[HSE06 + spin-orbit coupling] YInSeS (P-6m2), electrons: Seebeck coefficient at 600 K (doping 1e+18 per cm³) = -629 μV/K, Seebeck coefficient at 600 K (doping 1e+19 per cm³) = -434 μV/K, Seebeck coefficient at 600 K (doping 1e+20 per cm³) = -258 μV/K, Seebeck coefficient at 600 K (doping 1e+21 per cm³) = -110 μV/K
[PBEsol] As4 Ba3 Cu2 Mg2 (P-3m1): elastic constant C44 = 38.19 GPa, Poisson's ratio (Hill average) = 0.226, longitudinal speed of sound in a polycrystal = 4.394 km/s, transverse speed of sound in a polycrystal = 2.616 km/s, elastic Debye temperature = 294.5 K